formula; space group; system; functional; net spin moment [Bohr magnetons per atom]
ordered Hf0.5Ti0.5Mn2Rh3; No. 12; -; PBE; 1.50
F6 K2 Mo1 Na1; No. 225; -; r2SCAN; 0.00
Ba2MgCl6; P21/c; -; r2SCAN+rVV10; 0.00
Mn1 Nb1 O6 V2; No. 146; -; r2SCAN+rVV10; 0.00
Cd1 Na2 Se4 Sn1; No. 31; -; r2SCAN+rVV10; 0.00
bismuth arsenate (BiAsO4); No. 88; -; PBE; 0.00
Ca1 Li2 O4 Ti1; No. 121; -; r2SCAN+U; 0.00
VWC2; P63/mmc; -; r2SCAN; 0.26
Hf1 Si1 Ta1; No. 129; -; r2SCAN; 0.00
Li2AgBi; F-43m; -; HSE06; 0.00
As1 Ni1 O1 Y1; No. 129; -; r2SCAN; 0.00
Ba2CrOF6; Cc; -; r2SCAN; 0.20
Ca1 Li1 P7; No. 33; -; r2SCANh; 0.00
Mo2 P1 V1; No. 121; -; r2SCAN; 0.00
Cl1 Cs2 N9 Rb2; No. 201; -; r2SCAN; 0.00
Ca2 Ge2 Zn15; No. 166; -; r2SCAN; 0.00
Hg1 La1 Pd1; No. 189; -; r2SCAN; 0.00
CoMoO(PO4); Pnnm; -; r2SCAN+U; 0.00
F2 H3 N1 P2; No. 9; -; r2SCAN+D3; 0.00
Cu1 Na1 S1; No. 70; -; r2SCAN; 0.00
Au1 Se1 Tl1; No. 63; -; r2SCAN+rVV10; 0.00
B14Se5; P1; -; r2SCAN+rVV10; 0.00
ordered CdGe0.5Si1.5As2; No. 1; -; r2SCAN; 0.00
Ca1 Cu1 H1 Sb1; No. 129; -; r2SCAN+rVV10; 0.00
brannerite-type zinc metavanadate; -; -; r2SCAN; 0.00
Co1 Cu2 Mo1; No. 99; with the lattice vectors of TiCoCu2; LDA; 0.00
Ca1 Cd1 S2; No. 216; -; r2SCAN; 0.00
Al2 Co1 Cu1; No. 225; with the lattice vectors of RhCuAl2; WC; 0.00
Fr1 La1 S2; No. 194; -; r2SCAN+rVV10; 0.00
Be1 F5 Li1 Sn1; No. 12; -; r2SCAN+rVV10; 0.00
Ag1 Cu3 S5; No. 160; -; r2SCAN+rVV10; 0.00
Mo2Tc3Ga3Ge7; I4mm; -; r2SCAN; 0.00